Computed values

With rVV10, we obtain for bismuthinite (Bi2S3) a lowest optical phonon at the zone centre (negative if imaginary) of 16.66 cm⁻¹.

With PET-OMAD-S (machine-learned potential), we obtain for AlGaS2Se (Cm, No. 8) a lowest optical phonon at the zone centre (negative if imaginary) of 77.03 cm⁻¹.